DFT results

We ran DFT-r2SCAN on CaIr<sub>2</sub>Al<sub>4</sub> (Pnma) and found that its energy above the hull (EAH) is 127 meV per atom, its atomization energy per atom is 5.12 eV per atom, its total density of states (TDOS) at E<sub>F</sub> is 0.47 per eV per atom, its unrenormalized Sommerfeld coefficient γ<sub>0</sub> is 7.77 mJ/(mol K²), its density is 7.29 g/cm³ and its formation energy E<sub>f</sub> calculated with spin–orbit coupling (SOC) is -0.723 eV per atom.

When TiTa3V8 (P3m1) is calculated with DFT-r2SCAN, the energy above the hull (EAH) is 29 meV per atom, the atomization energy per atom is 5.57 eV per atom, the total density of states (TDOS) at E<sub>F</sub> is 1.21 per eV per atom, the unrenormalized Sommerfeld coefficient γ<sub>0</sub> is 34.1 mJ/(mol K²), the density is 9.31 g/cm³ and the formation energy E<sub>f</sub> calculated with spin–orbit coupling (SOC) is -0.081 eV per atom.